Computed values

Li2CaOSe [P4/mmm] by MS-PBEl → unit-cell volume 79.15 Å³, number of formula units Z 1
MnFe14Al [Cmmm] by DFT-r2SCAN → unit-cell volume 382.4 Å³, number of atoms in the cell 32, volume per atom 11.95 Å³
Na2CuAs [No. 63] by HSEsol → volume of the unit cell 329.0 Å³, number of atoms in the cell 16
BiSO [I4/mmm] by DFT-HSE06 → unit cell volume (12 atoms) 225.1 Å³
LiBeB [Pnma] by DFT-r2SCAN → unit cell volume (Z = 4) 127.3 Å³
CoCuAl6 [No. 187] by RPBE → unit cell volume 121.6 Å³, number of formula units Z 1, volume per atom 15.19 Å³
BaMg3Ge8O20 [Pm] by rigid-ion Morse (force field) → unit cell volume (32 atoms) 351.0 Å³
Sc2ZrO [No. 194] by DFT-r2SCAN → cell volume V 139.1 Å³, number of formula units Z 2
Pb2Sn2SeTe3 [No. 160] by PBEsol0 → unit cell volume (hexagonal axes) 742.6 Å³, number of atoms in the cell 24, volume per atom 30.94 Å³
SrRhGeSi2 [No. 107] by PET-OMat-S (machine-learned potential) → conventional cell volume 190.7 Å³, number of formula units Z 2
Ta2Nb3Fe [Cm] by HSE12s (remark: doubtful) → conventional cell volume (12 atoms) 210.2 Å³
InGa5N6 [No. 8] by PET-MAD-S 1.6 (machine-learned potential) → cell volume 288.4 Å³, number of formula units Z 2
Ti3AlC2 [P63/mmc] by PBE+D3 → volume of the conventional unit cell (Z = 2) 148.0 Å³
MgScGa [No. 62] by DFT-PBEsol → conventional cell volume 235.4 Å³, number of formula units Z 4, volume per atom 19.62 Å³
Sc2SbAsO8 [No. 2] by LAK → cell volume (12 atoms) 135.7 Å³
Ba2CdGa2O6 [C2/m] by DFT-HSE06 → cell volume V 357.5 Å³, number of formula units Z 2